DFT results

According to r2SCAN+U, MnBaCsO4 [Pnma] has a net magnetization of 0.18 T.
According to r2SCAN, Pd3YBa4O12 [R-3m] has a net magnetization of 0.039 T and a spin polarization P at the Fermi energy of -77 %.
According to r2SCAN+U, Mn3Ca4SbO12 [P-1] has a net magnetization of 0.53 T and a spin polarization P at the Fermi energy of 100 %.
According to r2SCAN, Cr2MnMgSe6 [R3] has a net magnetization of 0.51 T and a spin polarization P at the Fermi energy of 99 %.